AlRu<sub>2</sub>Sc<sub>8</sub> [Imm2]
functional: DFT-r2SCAN
E_above_hull: 44 meV/atom
E<sub>coh</sub>: 4.74 eV atom⁻¹
density of states at the Fermi energy: 0.71 per eV per atom
unrenormalised electronic heat capacity coefficient: 18.5 mJ/(mol K²)
ρ: 4.26 g/cm3

CeZnSn [P63/mmc]
functional: DFT-r2SCAN
E_above_hull: 0.0 meV/atom
E<sub>coh</sub>: 3.60 eV atom⁻¹
density of states at the Fermi energy: 0.12 per eV per atom
unrenormalised electronic heat capacity coefficient: 0.84 mJ/(mol K²)
ρ: 7.03 g/cm3
formation energy with SOC: -0.693 eV atom⁻¹

AsCa<sub>2</sub>Pd<sub>2</sub> [Immm]
functional: DFT-r2SCAN
E_above_hull: 80 meV/atom
E<sub>coh</sub>: 3.95 eV atom⁻¹
density of states at the Fermi energy: 0.22 per eV per atom
unrenormalised electronic heat capacity coefficient: 2.60 mJ/(mol K²)
ρ: 5.86 g/cm3

Cu5GaSe6 [Fmm2]
functional: DFT-r2SCAN
E_above_hull: 3 meV/atom
E<sub>coh</sub>: 3.45 eV atom⁻¹
density of states at the Fermi energy: 0.69 per eV per atom
unrenormalised electronic heat capacity coefficient: 19.7 mJ/(mol K²)
ρ: 5.76 g/cm3

Al<sub>4</sub>CoSc [Cmcm]
functional: DFT-r2SCAN
E_above_hull: 89 meV/atom
E<sub>coh</sub>: 4.29 eV atom⁻¹
density of states at the Fermi energy: 0.36 per eV per atom
unrenormalised electronic heat capacity coefficient: 5.04 mJ/(mol K²)
ρ: 3.68 g/cm3

AcHg2Al2 [P4/nmm]
functional: DFT-r2SCAN
E_above_hull: 0.0 meV/atom
E<sub>coh</sub>: 2.77 eV atom⁻¹
density of states at the Fermi energy: 0.31 per eV per atom
unrenormalised electronic heat capacity coefficient: 3.65 mJ/(mol K²)
ρ: 9.55 g/cm3
formation energy with SOC: -0.501 eV atom⁻¹

InSc<sub>2</sub>Sn<sub>3</sub> [I4<sub>1</sub>/amd]
functional: DFT-r2SCAN
E_above_hull: 0.0 meV/atom
E<sub>coh</sub>: 3.86 eV atom⁻¹
density of states at the Fermi energy: 0.41 per eV per atom
unrenormalised electronic heat capacity coefficient: 5.82 mJ/(mol K²)
ρ: 6.68 g/cm3
formation energy with SOC: -0.487 eV atom⁻¹

Ni<sub>3</sub>PtSi<sub>2</sub> [P4mm]
functional: DFT-r2SCAN
E_above_hull: 30 meV/atom
E<sub>coh</sub>: 5.39 eV atom⁻¹
density of states at the Fermi energy: 0.16 per eV per atom
unrenormalised electronic heat capacity coefficient: 2.34 mJ/(mol K²)
ρ: 9.85 g/cm3
formation energy with SOC: -0.552 eV atom⁻¹

Co<sub>2</sub>Fe [C2/m]
functional: DFT-r2SCAN
E_above_hull: 38 meV/atom
E<sub>coh</sub>: 4.81 eV atom⁻¹
density of states at the Fermi energy: 0.67 per eV per atom
unrenormalised electronic heat capacity coefficient: 4.77 mJ/(mol K²)
ρ: 8.55 g/cm3

Ti4Mo3 [C2/m]
functional: DFT-r2SCAN
E_above_hull: 9 meV/atom
E<sub>coh</sub>: 5.19 eV atom⁻¹
density of states at the Fermi energy: 1.15 per eV per atom
unrenormalised electronic heat capacity coefficient: 18.97 mJ/(mol K²)
ρ: 7.07 g/cm3

Y2NiPtBi2 [Pm]
functional: DFT-r2SCAN
E_above_hull: 11 meV/atom
E<sub>coh</sub>: 4.81 eV atom⁻¹
density of states at the Fermi energy: 0.004 per eV per atom
unrenormalised electronic heat capacity coefficient: 0.06 mJ/(mol K²)
ρ: 9.87 g/cm3
formation energy with SOC: -0.900 eV atom⁻¹

Cu<sub>2</sub>La<sub>2</sub>Ni [C2/m]
functional: DFT-r2SCAN
E_above_hull: 7 meV/atom
E<sub>coh</sub>: 4.28 eV atom⁻¹
density of states at the Fermi energy: 0.55 per eV per atom
unrenormalised electronic heat capacity coefficient: 6.55 mJ/(mol K²)
ρ: 7.03 g/cm3

C<sub>4</sub>Hf<sub>8</sub>N<sub>3</sub> [C2/m]
functional: DFT-r2SCAN
E_above_hull: 0.0 meV/atom
E<sub>coh</sub>: 7.80 eV atom⁻¹
density of states at the Fermi energy: 0.21 per eV per atom
unrenormalised electronic heat capacity coefficient: 7.5 mJ/(mol K²)
ρ: 13.05 g/cm3
formation energy with SOC: -1.414 eV atom⁻¹

Co<sub>3</sub>DyP<sub>2</sub> [Pmmn]
functional: DFT-r2SCAN
E_above_hull: 3 meV/atom
density of states at the Fermi energy: 0.43 per eV per atom
unrenormalised electronic heat capacity coefficient: 6.06 mJ/(mol K²)
ρ: 8.62 g/cm3
total magnetization excluding 4f moments: 1.12 μB per formula unit

La<sub>3</sub>Mg<sub>3</sub>Sc<sub>2</sub> [Immm]
functional: DFT-r2SCAN
E_above_hull: 64 meV/atom
E<sub>coh</sub>: 3.15 eV atom⁻¹
density of states at the Fermi energy: 1.10 per eV per atom
unrenormalised electronic heat capacity coefficient: 20.72 mJ/(mol K²)
ρ: 4.07 g/cm3

BiTi [P6<sub>3</sub>/mmc]
functional: DFT-r2SCAN
E_above_hull: 22 meV/atom
E<sub>coh</sub>: 3.70 eV atom⁻¹
density of states at the Fermi energy: 0.72 per eV per atom
unrenormalised electronic heat capacity coefficient: 3.38 mJ/(mol K²)
ρ: 8.89 g/cm3
formation energy with SOC: -0.181 eV atom⁻¹